First-principles data

At the r2SCAN level, Cr4ZnGeC2 (P-6m2) shows an interband imaginary permittivity ε″ at 0.5 eV of 31, an interband imaginary permittivity ε″ at 0.75 eV of 38, an interband imaginary permittivity ε″ at 1 eV of 36, an interband imaginary permittivity ε″ at 1.25 eV of 35, an interband imaginary permittivity ε″ at 1.5 eV of 32 and an interband imaginary permittivity ε″ at 2 eV of 17.
At the r2SCAN level, Zr8C3ON3 (R-3m) shows an interband imaginary permittivity ε″ at 0.5 eV of 59, an interband imaginary permittivity ε″ at 0.75 eV of 35, an interband imaginary permittivity ε″ at 1 eV of 31, an interband imaginary permittivity ε″ at 1.25 eV of 20, an interband imaginary permittivity ε″ at 1.5 eV of 18 and an interband imaginary permittivity ε″ at 2 eV of 13.
According to r2SCAN, LaNbGa (P4/nmm) has an interband imaginary permittivity ε″ at 3 eV of 17 and an interband imaginary permittivity ε″ at 5 eV of 6.2.
At the r2SCAN level, BaCuIn4 (Cmcm, No. 63) shows an interband imaginary permittivity ε″ at 3 eV of 10 and an interband imaginary permittivity ε″ at 5 eV of 4.3.
According to r2SCAN, La3Ni2Cu2Si4 (Immm, No. 71) has an interband imaginary permittivity ε″ at 3 eV of 12 and an interband imaginary permittivity ε″ at 5 eV of 8.6.
At the r2SCAN level, LaPdTl (P-62m, No. 189) shows an interband imaginary permittivity ε″ at 3 eV of 13 and an interband imaginary permittivity ε″ at 5 eV of 7.8.
According to r2SCAN, MnCoNiAl (F-43m) has an interband imaginary permittivity ε″ at 0.5 eV of 5.6, an interband imaginary permittivity ε″ at 0.75 eV of 4.1, an interband imaginary permittivity ε″ at 1 eV of 4.9, an interband imaginary permittivity ε″ at 1.25 eV of 7.6, an interband imaginary permittivity ε″ at 1.5 eV of 9.6 and an interband imaginary permittivity ε″ at 2 eV of 21.
At the r2SCAN level, PtZn8Ga2 (C2/m, No. 12) shows an interband imaginary permittivity ε″ at 0.5 eV of 126, an interband imaginary permittivity ε″ at 0.75 eV of 88, an interband imaginary permittivity ε″ at 1 eV of 68, an interband imaginary permittivity ε″ at 1.25 eV of 52, an interband imaginary permittivity ε″ at 1.5 eV of 40 and an interband imaginary permittivity ε″ at 2 eV of 28.
At the r2SCAN level, Mg2Ag5In5 (Pmmm) shows an interband imaginary permittivity ε″ at 3 eV of 6.0 and an interband imaginary permittivity ε″ at 5 eV of 1.8.
According to r2SCAN, Pd4Al3 (R-3) has an interband imaginary permittivity ε″ at 3 eV of 4.9 and an interband imaginary permittivity ε″ at 5 eV of 6.2.
According to r2SCAN, Sr3Al2Si3 (Cmcm, No. 63) has an interband imaginary permittivity ε″ at 3 eV of 12 and an interband imaginary permittivity ε″ at 5 eV of 6.6.
At the r2SCAN+rVV10 level, As16Te3 (R-3m, No. 166) shows an interband imaginary permittivity ε″ at 3 eV of 25 and an interband imaginary permittivity ε″ at 5 eV of 6.9.
According to r2SCAN+rVV10, Ac4RhPtBr2 (P2/m, No. 10) has an interband imaginary permittivity ε″ at 3 eV of 7.1 and an interband imaginary permittivity ε″ at 5 eV of 6.0.
According to r2SCAN, SrAu4Ga (Cmcm, No. 63) has an interband imaginary permittivity ε″ at 0.5 eV of 78, an interband imaginary permittivity ε″ at 0.75 eV of 67, an interband imaginary permittivity ε″ at 1 eV of 49, an interband imaginary permittivity ε″ at 1.25 eV of 38, an interband imaginary permittivity ε″ at 1.5 eV of 25 and an interband imaginary permittivity ε″ at 2 eV of 15.
According to r2SCAN, Ag5Au3 (Cmmm) has an interband imaginary permittivity ε″ at 0.5 eV of 62, an interband imaginary permittivity ε″ at 0.75 eV of 19, an interband imaginary permittivity ε″ at 1 eV of 13, an interband imaginary permittivity ε″ at 1.25 eV of 5.9, an interband imaginary permittivity ε″ at 1.5 eV of 3.1 and an interband imaginary permittivity ε″ at 2 eV of 1.3.
According to r2SCAN, Ba2Mg6ZnAl (R-3m, No. 166) has an interband imaginary permittivity ε″ at 0.5 eV of 34, an interband imaginary permittivity ε″ at 0.75 eV of 50, an interband imaginary permittivity ε″ at 1 eV of 48, an interband imaginary permittivity ε″ at 1.25 eV of 41, an interband imaginary permittivity ε″ at 1.5 eV of 31 and an interband imaginary permittivity ε″ at 2 eV of 23.